Calculated properties

Compound  Space group  Case  Functional  Remark  Surface energy [J/m2]
BaCo2(AsO4)2 (barium cobalt arsenate)  R-3  (0001) surface plane, top layer a half-occupied layer of Ba, then O  r2SCAN+U  -  0.58
Sc2RuZn3  P63/mmc  (11-22) surface  r2SCAN  -  1.49
NaCl-type yttrium(III) phosphide(111) surface  -  top layer a half-occupied layer of P, then Y  r2SCAN  -  2.04
In2Pd3Sr(20-21) surface  P6/mmm  -  r2SCAN  -  1.03
AlAs4CuSi2(210) surface  Pc  -  r2SCAN  -  0.74
ordered Mg0.8Cd0.2S(1110) surface  I-4m2  top layer Mg4CdS5, then Mg4CdS5  r2SCAN  -  0.63
Ta2Zr(10-10) surface  P6_3/mmc  14.4 Å film  r2SCAN  -  2.09
Pd7Te3(001) surface  C2/m  -  r2SCAN  perhaps lowered by a distortion  0.44
N2ScZr(110) surface  P4/mmm  -  r2SCAN  -  1.50
Ir2Si(001) surface  Pnma  3.8 Å film  r2SCAN+SOC  -  2.27
P  C2/m  (111) surface  r2SCAN+D4  -  0.13
As2Co2La(101) surface  I4/mmm  top layer a half-occupied layer of La, then Co  r2SCAN  -  1.40